With r2SCAN, we obtain for Al3Au6Sr (space group P1, #1) a lightness in the CIE L*a*b* color space of 84, a redness (a*) of 0.00, a colour coordinate b* of 3 and a CIELAB chroma C* of 3.
With r²SCAN+rVV10, we obtain for Sr2Sc2Bi2S (space group I4/mmm) a lightness in the CIE L*a*b* color space of 67, a redness (a*) of -1, a colour coordinate b* of -3 and a CIELAB chroma C* of 3.